DFT results

crystal & space group & theory & remark & result \\
\hline
L12 MnPt3 & Pm-3m, cubic & revTPSS & - & unit-cell volume (Z = 1) 58.27 Å³; volume per atom 14.57 Å³ \\
Ni5Pd2Pt2 & C2/m, monoclinic & EAM (force field) & - & unit-cell volume (Z = 2) 225.3 Å³ \\
CaTaTe3 & P63/mmc, hexagonal & PET-OMat-S (machine-learned potential) & - & unit-cell volume 300.6 Å³; number of formula units Z 2; volume per atom 30.06 Å³ \\
Ta2VW3 & Cmmm, orthorhombic & SevenNet-0 (machine-learned potential) & - & unit-cell volume (12 atoms) 196.6 Å³; volume per atom 16.38 Å³ \\
CdPb3Zr5 & P63/mcm, hexagonal & GGA-PBEsol & - & unit-cell volume 394.9 Å³; number of atoms in the cell 18; volume per atom 21.94 Å³ \\
Au2BiY2 & P4/mbm, tetragonal & r²SCAN & - & unit-cell volume 244.8 Å³; number of atoms in the cell 10 \\
HfWNi4 & C2/m & GGA-PBEsol & - & unit-cell volume 154.7 Å³; number of atoms in the cell 12 \\
Mo4Pt3Ag & Cmm2 & PET-OMat-S (machine-learned potential) & - & unit-cell volume (16 atoms) 249.1 Å³ \\
NiIn2TiO6 & R3 & r2SCAN+U & - & unit-cell volume (hexagonal axes, Z = 3) 339.6 Å³ \\
BaPdSn3 & I4mm & r²SCAN & - & unit-cell volume 273.1 Å³; number of atoms in the cell 10; volume per atom 27.31 Å³ \\
CrIr4Mn & Pmmn, orthorhombic & GGA-PBEsol & - & unit-cell volume (Z = 2) 158.4 Å³ \\
Cu3Ir4Ge2 & P-3m1 & HSE & - & unit-cell volume (Z = 1) 119.0 Å³ \\
BrCl3PtRb2 & Amm2, orthorhombic & r2SCAN+rVV10 & - & unit-cell volume 450.1 Å³; number of formula units Z 2 \\
Ag2SeTe2 & C2/m, monoclinic & r²SCAN & - & unit-cell volume (Z = 2) 263.4 Å³ \\
La2NiS6Zn & Pmc21, orthorhombic & r2SCAN+rVV10 & - & unit-cell volume (Z = 2) 388.4 Å³ \\
O8Si3Sn & C2, monoclinic & rigid-ion Morse (force field) & - & unit-cell volume 354.5 Å³; number of formula units Z 2 \\
rubidium tetrafluoroborate (RbBF4) & Pnma, orthorhombic & r²SCAN & - & unit-cell volume (24 atoms) 363.1 Å³; volume per atom 15.13 Å³ \\
AgAl4Co2Ni & Cmmm, orthorhombic & r²SCAN & - & unit-cell volume (16 atoms) 201.1 Å³ \\
CuSnO2 & C2/m & optB88-vdW & doubtful: the run may have ended in a false, metastable or unconverged electronic or spin state & unit-cell volume 282.8 Å³; number of formula units Z 4; volume per atom 17.68 Å³ \\
CuO4Sn3 & P4mm, tetragonal & rev-vdW-DF2 & - & unit-cell volume (Z = 1) 134.0 Å³ \\
BaMn2F6 & C2/m & r2SCAN+U & - & unit-cell volume (18 atoms) 310.1 Å³; volume per atom 17.23 Å³ \\
CdHg4Te5 & R3m, rhombohedral & Stillinger-Weber (force field) & - & unit-cell volume (hexagonal axes) 1013 Å³; number of formula units Z 3; volume per atom 33.75 Å³ \\
orthorhombic strontium zirconate & Pnma, orthorhombic & r²SCAN & - & unit-cell volume 277.8 Å³; number of atoms in the cell 20 \\
BiLu4Sb3 & Pm-3m, cubic & r2SCAN+rVV10 & - & unit-cell volume (8 atoms) 224.6 Å³ \\
B20 GeRu & - & HSE06+D3 & - & unit-cell volume (Z = 4) 108.2 Å³; volume per atom 13.53 Å³ \\
Al5NbRh4 & P4/mmm, tetragonal & MACE-MPA-0 (machine-learned potential) & - & unit-cell volume (Z = 1) 141.3 Å³ \\
Cu2In2Sn & C2/c, monoclinic & r²SCAN & - & unit-cell volume (20 atoms) 403.4 Å³; volume per atom 20.17 Å³ \\
Cl12F12K5LiSc6 & P21, monoclinic & r²SCAN & - & unit-cell volume (72 atoms) 1583 Å³ \\
Br2Cd3ClSb & Pm, monoclinic & GGA-PBEsol & - & unit-cell volume (7 atoms) 258.9 Å³ \\
Ge8Hf2LuSc & Cm, monoclinic & optB86b-vdW & - & unit-cell volume (Z = 2) 445.2 Å³ \\
Rh4AsTe7 & R3 & optB86b-vdW & - & unit-cell volume (hexagonal axes, Z = 3) 797.4 Å³ \\
Al6As6BSb & R3m, rhombohedral & MACE-MPA-0 (machine-learned potential) & - & unit-cell volume (hexagonal axes, Z = 3) 963.9 Å³ \\